DFT results

monoclinic YIrO5 (yttrium iridium oxide) [C2/c]
functional: r2SCAN
DOS(EF) (with SOC): 0.32 per eV per atom
cohesion energy calculated with SO coupling: 5.23 eV atom⁻¹

trigonal Hf-Zr-Ru compound Hf2ZrRu3 [P-3m1]
functional: r2SCAN
DOS(EF) (with SOC): 0.17 per eV per atom
cohesion energy calculated with SO coupling: 6.81 eV atom⁻¹